First-principles data

chalcopyrite AgInSe$_{2}$ in I$\bar{4}$2d, No. 122 / rSCAN / volume of the unit cell (16 atoms) 448.2 Å³
orthorhombic CaMgRh$_{2}$N$_{2}$ in Fmmm, No. 69 / PBEsol / unit cell volume (Z = 8) 679.7 Å³
triclinic Au$_{2}$O$_{3}$Se$_{3}$S in P1, No. 1 / r²SCAN+rVV10 / volume of the unit cell 1129 Å³ / number of atoms in the cell 54
Zr2Sn2S7Se in Pm / HSE06+D3 / volume of the unit cell (12 atoms) 287.4 Å³ / volume per atom 23.95 Å³
RbAgAlF6 in C2 / LDA / unit-cell volume (18 atoms) 283.0 Å³
InGa6As5Bi2 in Imm2 / PET-MAD-S 1.6 (machine-learned potential) / cell volume V 729.1 Å³ / number of formula units Z 2
Cd2HgZnS4 in P3m1 / PBE / unit cell volume 198.8 Å³ / number of atoms in the cell 8
naquite (FeSi) / LDA / cell volume 84.12 Å³ / number of formula units Z 4